Calculated properties

[r2SCAN+U] Na2FeSnF6 (P1): Curie Weiss temperature = 0.10 K
[r2SCAN+U] SnNbMoO6 (P4_2nm, no. 102): Curie Weiss temperature = -51 K
[r2SCAN] MnSc3O7 (P21): Curie Weiss temperature = 74 K
[r2SCAN] Cs2LaGdO4 (P-3m1, no. 164): Curie Weiss temperature = -20 K
[r2SCAN+U] β-BaV2(P2O7)2: Curie Weiss temperature = 3.3 K
[r2SCAN] NiV2S4 (C2/m, no. 12): Curie Weiss temperature = 83 K
[r2SCAN] CuSeF (P2/m, no. 10): Curie Weiss temperature = -3.7 K
[r2SCAN+rVV10] CoIn2Te4 (I-42m, no. 121): Curie Weiss temperature = -123 K
[r2SCAN+U+rVV10] In2Cr3F8 (P-1, no. 2): Curie Weiss temperature = -671 K
[r2SCAN+U] Y2CuGe4O12 (P-1, no. 2): Curie Weiss temperature = -0.75 K
[r2SCAN+U] SrCo2F6 (P-31m): Curie Weiss temperature = 18 K
[r2SCAN+U] KSrMnO4 (P2_12_12_1, no. 19): Curie Weiss temperature = 3.8 K
[r2SCAN+U+rVV10] CaMnBr4 (C2/m): Curie Weiss temperature = 0.32 K
[r2SCAN+U] elpasolite Rb2NaCrF6: Curie Weiss temperature = -1.1 K
[r2SCAN+U] CaFeInO4 (Cmcm, no. 63): Curie Weiss temperature = -20 K
[r2SCAN] Na2Mn2TiSe6 (C2/m): Curie Weiss temperature = 62 K
[r2SCAN+U] CrTa2O5N (Pc, no. 7): Curie Weiss temperature = -20 K
[r2SCAN+U] Cs2Co3F8 (C2/m, no. 12): Curie Weiss temperature = 3.6 K
[r2SCAN] V3MnRu2 (P4/mmm, no. 123): Curie Weiss temperature = -2670 K, magnon bandwidth = 783 meV
[r2SCAN+U] manganese(IV) oxide (Pbcn, no. 60): Curie Weiss temperature = -63 K; vs experiment: MnO2 (phase not stated): Curie-Weiss temperature -480 K
[r2SCAN+U+rVV10] CsAgCo2Cl6 (C2/c, no. 15): Curie Weiss temperature = -62 K
[r2SCAN] V2Ni9As (P4/mmm, no. 123): Curie Weiss temperature = 135 K
[r2SCAN+U+rVV10] rubidium nickel tribromide (P6_3/mmc, no. 194): Curie Weiss temperature = -47 K; vs experiment: Curie-Weiss temperature -156 K
[r2SCAN+U+rVV10] NaFe3Cl9 (Cc): Curie Weiss temperature = -144 K
[r2SCAN] Cu2MgO4 (Fd-3m): Curie Weiss temperature = 293 K
[r2SCAN] B20 iron monogermanide (remark: With all its spins parallel, the crystal lies 16 meV per spin above this order in r2SCAN, which is far more than in the model. So its spins don't follow the model, and none of these values can be relied on): Curie Weiss temperature = 450 K; vs experiment: FeGe (CoSn type (B35), P6/mmm): Curie-Weiss temperature 220 K
[r2SCAN] Ti6FeSi2 (P-62m, no. 189) (remark: With all its spins parallel, the crystal lies 4.2 meV per spin above this order in r2SCAN, which is far less than in the model. So its spins don't follow the model, and none of these values can be relied on): Curie Weiss temperature = -101 K
[r2SCAN+U] NaSr2CrF8 (P21/c): Curie Weiss temperature = 0.35 K
[r2SCAN] V6PtGe (Pm-3, no. 200) (remark: With all its spins parallel, the crystal lies 2.5 meV per spin above this order in r2SCAN, which is far less than in the model. So its spins don't follow the model, and none of these values can be relied on): Curie Weiss temperature = -35 K
[r2SCAN+U] CaFeF4 (C2/c, no. 15): Curie Weiss temperature = 0.34 K
[r2SCAN+U] BaMo(AsO4)2 (P-3, no. 147): Curie Weiss temperature = -14 K
[r2SCAN+rVV10] C16H20CuN4O6 (P-1, no. 2): Curie Weiss temperature = -0.46 K